Computed values

r²SCAN+rVV10 gives Ca2La2Sb2N (space group I4/mmm) an ε2^inter(3 eV) of 8.8 and an ε2^inter(5 eV) of 7.7. r²SCAN+rVV10 predicts that BaYAgTeSe2 (space group Cmcm) has a calculated electronic band gap of 1.28 eV. r2SCAN meta-GGA predicts that Ta substituting for Zr in Zr2AgS4 (space group I41/amd) (1 in 8) has a unit cell dimension a of 7.549 Å, a lattice parameter c of 10.65 Å, a ⟨dNN⟩ (dopant site, 6-fold coordination) of 2.519 Å and a relative variation of the volume per atom of -1.593 %. HSE06 hybrid DFT gives Nd5Co2O12 (space group C2/m) an atomic volume of 13.8 Å³/atom. HSE06+D3(BJ) predicts that rhombohedral lanthanum oxyfluoride has a calculated direct band gap of 5.846 eV. r2SCAN meta-GGA predicts that a (111)-oriented β-zirconium monosilicide surface has a WF of 4.12 eV. r²SCAN+U predicts that BiNi2FeO6 (space group R3) has a shear modulus G of 80.1 GPa, a Young's modulus of elasticity of 209 GPa, a Poisson's coefficient ν of 0.31, a ρ of 7.23 g/cm^3, a bulk modulus (K) of 179 GPa and a universal elastic anisotropy (AU) of 0.05. r2SCAN meta-GGA predicts that YRhH3 (space group Cmcm) has an ε1 at 633 nm of 7.3 and an imaginary dielectric function ε2(633 nm) of 13. r2SCAN meta-GGA gives ScRh2Ge2 (space group I4/mmm) a plasma frequency ωp of 4.12 eV, a root-mean-square Fermi velocity of 4.65 ×10⁵ m/s, a resistivity–mean free path product (ρλ) of 15.5 ×10⁻¹⁶ Ω m², a smallest intraband plasma frequency of 3.47 eV, a maximum plasma frequency of 5.18 eV and a ρλ product along the best axis of 10.6 ×10⁻¹⁶ Ω m². r2SCAN meta-GGA gives ScNi3Ga2 (space group P6/mmm) a 3d orbital population per Sc atom (occupied states) of 1.8, a band center ε_3d − EF of occupied Sc states of -2.17 eV, a 3d orbital population per Ni atom (occupied states) of 8.8, a band center ε_3d − EF of occupied Ni states of -2.13 eV, a 4s orbital population per Ga atom (occupied states) of 1.2 and a band center ε_4s − EF of occupied Ga states of -7.40 eV. HSE06 hybrid DFT gives Cd_Te in sphalerite-type cadmium telluride a full width at half maximum of the emission band at 300 K for hole capture at charge +1 of 0.39 eV. r²SCAN+rVV10 predicts that B6N6H10 (space group C2/c) has a m*_DOS (electrons) of 3.6 m₀, an effective DOS Nc (T = 300 K) of 1.7e+20 per cm³, a splitting between the lowest and second-lowest conduction bands of 0.11 eV, a hole effective mass mp* of 4.9 m₀, a m*_DOS,h of 6.3 m₀ and a VB effective density of states at 300 K of 4e+20 per cm³. r2SCAN meta-GGA predicts that the (11-21) surface of hexagonal Pd2Ge (space group P-62m) (ending in Ge over Pd) has a WF of 4.77 eV. r2SCAN meta-GGA gives Mn2C (space group Pnnm) (remark: without LO-TO splitting) a top zone-centre optical mode of 676 cm^-1. r2SCAN meta-GGA gives Zr3Ru2Cu (space group P4/mmm) a bare Drude plasma energy of 4.03 eV, a smallest principal value of unscreened ħω_p of 2.97 eV, an energy of the lowest plasmon mode of 12.53 eV, a Q_LSP (−ε′/ε″) at 633 nm of 0.04, a solar absorptance of an opaque sample of 43 % and a visible transmittance T_vis at a film thickness of 10 nm of 23 %. r2SCAN meta-GGA predicts that Li2PtGa (space group F-43m) has a Li-projected mean phonon frequency of 360 cm^-1, a Pt-projected mean phonon frequency of 87 cm^-1 and a Ga-projected mean phonon frequency of 149 cm^-1. r2SCAN meta-GGA predicts that LuTiNO2 (space group I212121) has a lowest q = 0 optical phonon frequency ν_opt (minus sign if imaginary) of -32.27 cm^-1, a direction-averaged optical dielectric constant of 7.131 and a static refractive index n(0) averaged over directions of 2.671. MACE-MPA-0 (machine-learned potential) predicts that La2Bi2O4SeS (space group Pm) has a bulk modulus B of 62 GPa. r²SCAN+rVV10 predicts that C18H10N4 (space group C2/c) has a me*[001] of 1.7 m₀, a conduction-band effective mass along b of 2.6 m₀ and an effective mass of electrons normal to the (100) plane of 21 m₀. r²SCAN+U shifted to the HSE06 gap predicts that MgFeTeO6 (space group P312) has a long-wavelength refractive index of 2.25, a high-frequency relative permittivity of 5.07, a 589 nm refractive index of 2.44, a Δn(λ → ∞) of 0.492, a birefringence (λ = 589 nm) of 0.984 and a photon energy hν at the 1 per micron onset of direct absorption of 1.96 eV. r2SCAN meta-GGA gives Mg2Pd3Ga2 (space group C2/m) an atomic volume of 15.7 Å³/atom. HSE06 hybrid DFT gives RbSr3Cu11FeO16 (space group Cm) an atomic volume of 14.2 Å³/atom. r2SCAN meta-GGA predicts that a (100)-oriented CsCl-type GdCu surface (a half layer of Cu termination above Gd) has a WF of 3.86 eV. r²SCAN+rVV10 gives amorphous Ta18.7Al5.8Nb3.7Si2.4O69.4 (remark: a learned potential made the glass) a harmonic specific heat at 500 K of 0.426 J/(g K) and a harmonic specific heat at 600 K of 0.444 J/(g K). GGA-PBEsol predicts that MgZr3N4 (space group I4/mmm) (remark: without LO-TO splitting) has a top zone-centre optical mode of 550 cm^-1. r2SCAN meta-GGA predicts that Y3ScSn2C (space group Immm) has a g(EF) of 0.056 per eV per atom. r²SCAN+rVV10 predicts that K2UZr2Te6 (space group C2/m) has a distance between the nearest zirconium and tellurium atoms of 2.94 Å, a distance between the nearest uranium and tellurium atoms of 3.10 Å and a distance between the nearest potassium and tellurium atoms of 3.43 Å. HSE06 hybrid DFT predicts that Cu_La in La3CuGeSe7 (space group P63) has a (−1/−2) defect level above the top of the valence band of 0.81 eV and a (−1/−2) defect level below the bottom of the conduction band of 1.34 eV. r²SCAN + spin-orbit coupling gives hole transport in BaSrYNbO6 (space group P-1) a maximum power factor per unit relaxation time (PF/τ) at 300 K of 24 ×10¹⁰ W/(m K² s), a maximum power factor per unit relaxation time (PF/τ) at 600 K of 30 ×10¹⁰ W/(m K² s) and a maximum power factor per unit relaxation time (PF/τ) at 900 K of 33 ×10¹⁰ W/(m K² s). r2SCAN meta-GGA predicts that strontium germanate (SrGeO3) (space group P212121) has a stiffness coefficient c44 of 24.1 GPa, a stiffness coefficient c55 of 31.7 GPa and a stiffness coefficient c66 of 44.1 GPa. r2SCAN meta-GGA predicts that Ca2GeP2 (space group Cmc21) (remark: signs depend on the cell's orientation) has an ionic part of the EO coefficient r33 of 0.15 pm/V, an ionic part of the EO coefficient r51 of -0.85 pm/V, an ionic part of the EO coefficient r42 of -0.54 pm/V, an ionic part of the EO coefficient r23 of 0.11 pm/V and an ionic part of the EO coefficient r13 of 0.07 pm/V. r²SCAN+rVV10 predicts that amorphous Si30.8Al3O66.2 (remark: a learned potential made the glass) has a mass density of 2.260 g/cm^3, a Young's modulus of elasticity of 71.481 GPa, a mean cation coordination number of 4.000, a mean bond distance of 1.630 Å and a ΔE_form of -2.985 eV per atom.